First-principles data

MoTa₂SeS₅ (space group Cm, monoclinic); Ziman's formula (on r²SCAN's electron-phonon coupling, with PBEsol's spin-orbit correction); d ln ρ_e-ph/dT at T = 300 K (r2SCAN, SOC-corrected where applicable) 0.353 % per K